Calculated properties

Crystal & Space group & Method & √⟨u²⟩ per Cartesian component for K at 0 K [Å] & √⟨u²⟩ per Cartesian component for Ru at 0 K [Å] & √⟨u²⟩ per Cartesian component for N at 0 K [Å] & √⟨u²⟩ per Cartesian component for O at 0 K [Å] \\
\hline
K4Ru(NO2)6 & R-3 & r2SCAN & 0.066 & 0.038 & 0.057 & 0.075 \\